{"compound": "MnIn3O6", "space_group": "R-3, no. 148", "method": "r²SCAN+U", "spin splitting between the valence band edges [eV]": 1.89, "absolute difference between majority- and minority-spin CBM energies [eV]": 0.08}
{"compound": "Zn5Se4Te", "space_group": "Immm, no. 71", "method": "PET-OMat-S (machine-learned potential)", "ΔHf [eV per atom]": -0.35}
{"compound": "GaVS4", "space_group": "Pnc2, no. 30", "method": "PET-OMAD-S (machine-learned potential)", "incompressibility [GPa]": 75}
{"compound": "Ba3SrBi2S", "space_group": "Immm, no. 71", "method": "r²SCAN+rVV10 shifted to the HSE06 gap", "calculated E_onset − Eg [eV]": 0.16, "direct absorption edge (α = 10 μm⁻¹) [eV]": 1.64, "optical absorption coefficient for vertical transitions at a wavelength of 589 nm [per μm]": 24, "theoretical maximum power conversion efficiency of a 0.5 μm thick solar cell from direct absorption [%]": 28.2}